According to r2SCAN + spin-orbit coupling, positive charge carriers (holes) in LaGaTiO₅ [C2/c] has a Seebeck coefficient at 900 K (doping 1e+18 per cm³) of 823 μV/K, a Seebeck coefficient at 900 K (doping 1e+19 per cm³) of 625 μV/K, a Seebeck coefficient at 900 K (doping 1e+20 per cm³) of 426 μV/K and a Seebeck coefficient at 900 K (doping 1e+21 per cm³) of 230 μV/K.
At the r2SCAN + spin-orbit coupling level, positive charge carriers (holes) in Ba₂SnOF₆ [Cc] (remark: The holes are so heavy that they may hop rather than move in bands, which the calculation assumes) shows a Seebeck coefficient at 900 K (doping 1e+18 per cm³) of 781 μV/K, a Seebeck coefficient at 900 K (doping 1e+19 per cm³) of 582 μV/K, a Seebeck coefficient at 900 K (doping 1e+20 per cm³) of 384 μV/K and a Seebeck coefficient at 900 K (doping 1e+21 per cm³) of 181 μV/K.
According to r2SCAN + spin-orbit coupling, positive charge carriers (holes) in CaIn₂As₂ [R3̄m] (remark: The undoped crystal's own electrons and holes change the coefficient by 10 μV/K or more up to 10¹⁸ per cm³ at 600 K and up to 10¹⁹ at 900 K, and the second set's often at heavier doping and lower temperature too. Those values hang on the gap, and on giving electrons and holes the same relaxation time. r2SCAN usually makes a gap too narrow. HSE06 gives these bands a gap of 0.44 eV) has a Seebeck coefficient at 900 K (doping 1e+18 per cm³) of 53 μV/K, a Seebeck coefficient at 900 K (doping 1e+19 per cm³) of 237 μV/K and a Seebeck coefficient at 900 K (doping 1e+20 per cm³) of 114 μV/K.
At the HSE06 + spin-orbit coupling level, positive charge carriers (holes) in La₅O₂NS₄ [C2/m] shows a Seebeck coefficient at 900 K (doping 1e+18 per cm³) of 660 μV/K, a Seebeck coefficient at 900 K (doping 1e+19 per cm³) of 461 μV/K, a Seebeck coefficient at 900 K (doping 1e+20 per cm³) of 260 μV/K and a Seebeck coefficient at 900 K (doping 1e+21 per cm³) of 44 μV/K.